Calculated properties

formula, space group, method, result
Ba2CdIn, Fm-3m, PET-OMAD-S (machine-learned potential), conventional cell volume 583.0 Å³; number of formula units Z 4
tetragonal La₅CS₄, No. 87, r2SCAN, conventional cell volume (20 atoms) 496.4 Å³
cubic MgPdAs, No. 216, r2SCAN, conventional cell volume 220.0 Å³; number of formula units Z 4
Pt4Se3Cl2, C2/c, r²SCAN+rVV10, conventional cell volume (36 atoms) 781.2 Å³; volume per atom 21.70 Å³
GaAl4Sb5, I-4m2, MACE-MPA-0 (machine-learned potential), conventional cell volume 597.5 Å³; number of atoms in the cell 20
rhombohedral BaCuZn₂, No. 160, PBEsol, "conventional cell volume (hexagonal axes, 12 atoms) 271.9 Å³"
monoclinic LaAlSe₂, No. 6, r2SCAN, conventional cell volume 99.94 Å³; number of atoms in the cell 4
cubic WMo₂Mn, No. 216, vdW-DF3-opt2, conventional cell volume (16 atoms) 230.3 Å³